First-principles data

La<sub>2</sub>MgNiBi (P4/mmm) | r2SCAN+rVV10 | mean Bader atomic volume of lanthanum 25.3 Å^3 | mean Bader atomic volume of magnesium 9.7 Å^3 | mean Bader atomic volume of nickel 28.7 Å^3 | mean Bader atomic volume of bismuth 49.3 Å^3
LaNiP (P6<sub>3</sub>/mmc) | r²SCAN | mean Bader atomic volume of lanthanum 20.8 Å^3 | mean Bader atomic volume of nickel 15.4 Å^3 | mean Bader atomic volume of phosphorus 21.3 Å^3
BaPtAuBiSb (P2<sub>1</sub>/m) | r2SCAN+rVV10 | mean Bader atomic volume of barium 26.4 Å^3 | mean Bader atomic volume of platinum 26.9 Å^3 | mean Bader atomic volume of gold 25.5 Å^3 | mean Bader atomic volume of bismuth 25.7 Å^3 | mean Bader atomic volume of antimony 25.4 Å^3
C8H11N9O5 (P21/m) | r2SCAN+rVV10 | mean Bader atomic volume of carbon 7.6 Å^3 | mean Bader atomic volume of hydrogen 4.8 Å^3 | mean Bader atomic volume of oxygen 17.8 Å^3 | mean Bader atomic volume of nitrogen 12.1 Å^3
Ba5In9 (Cmcm) | r²SCAN | mean Bader atomic volume of barium 31.1 Å^3 | mean Bader atomic volume of indium 35.4 Å^3
Sc3NiSi2 (Pnma) | r²SCAN | mean Bader atomic volume of scandium 11.9 Å^3 | mean Bader atomic volume of nickel 18.4 Å^3 | mean Bader atomic volume of silicon 27.1 Å^3
Sc7IrBr12 (R-3) | r2SCAN+rVV10 | mean Bader atomic volume of scandium 11.4 Å^3 | mean Bader atomic volume of iridium 34.6 Å^3 | mean Bader atomic volume of bromine 35.1 Å^3
K<sub>3</sub>Tl<sub>2</sub>InI<sub>6</sub> (C2/m) | r2SCAN+rVV10 | mean Bader atomic volume of potassium 22.8 Å^3 | mean Bader atomic volume of thallium 34.2 Å^3 | mean Bader atomic volume of indium 33.3 Å^3 | mean Bader atomic volume of iodine 56.8 Å^3
Na<sub>2</sub>SnSi<sub>2</sub>O<sub>7</sub> (P-1) | r²SCAN | mean Bader atomic volume of sodium 8.5 Å^3 | mean Bader atomic volume of tin 9.6 Å^3 | mean Bader atomic volume of silicon 2.8 Å^3 | mean Bader atomic volume of oxygen 15.8 Å^3
HfRu<sub>3</sub>Ga<sub>2</sub> (P-3m1) | r²SCAN | mean Bader atomic volume of hafnium 11.7 Å^3 | mean Bader atomic volume of ruthenium 17.2 Å^3 | mean Bader atomic volume of gallium 12.0 Å^3
CmZnAsO (P4/nmm) | r²SCAN | average QTAIM atomic volume of Cm 18.5 Å^3 | mean Bader atomic volume of zinc 13.8 Å^3 | mean Bader atomic volume of arsenic 27.0 Å^3 | mean Bader atomic volume of oxygen 12.3 Å^3
RuPdSb6 (C2/m) | r2SCAN+rVV10 | mean Bader atomic volume of ruthenium 19.5 Å^3 | mean Bader atomic volume of palladium 20.2 Å^3 | mean Bader atomic volume of antimony 27.0 Å^3
Cu<sub>2</sub>CoF<sub>8</sub> (P-1) | r2SCAN+U+rVV10 | mean Bader atomic volume of copper 7.9 Å^3 | mean Bader atomic volume of cobalt 7.4 Å^3 | mean Bader atomic volume of fluorine 13.2 Å^3
Bi<sub>2</sub>CdPtO<sub>6</sub> (R3) | r²SCAN | mean Bader atomic volume of bismuth 18.7 Å^3 | mean Bader atomic volume of cadmium 14.0 Å^3 | mean Bader atomic volume of platinum 12.9 Å^3 | mean Bader atomic volume of oxygen 12.5 Å^3
Ce3ZnAlS7 (P63) | r²SCAN | mean Bader atomic volume of cerium 20.2 Å^3 | mean Bader atomic volume of zinc 12.9 Å^3 | mean Bader atomic volume of aluminum 5.0 Å^3 | mean Bader atomic volume of sulfur 27.9 Å^3
RbK₂Sn₂Cl₇ (Imm2, #44) | r2SCAN+rVV10 | mean Bader atomic volume of rubidium 30.2 Å^3 | mean Bader atomic volume of potassium 20.8 Å^3 | mean Bader atomic volume of tin 24.6 Å^3 | mean Bader atomic volume of chlorine 35.5 Å^3